Simulation summary

| crystal | symmetry | theory | unit-cell volume [Å³] | number of formula units Z | volume per atom [Å³] |
|---|---|---|---|---|---|
| orthorhombic SnSe | Pnma | r²SCAN+rVV10 | 219.1 | 4 | 27.38 |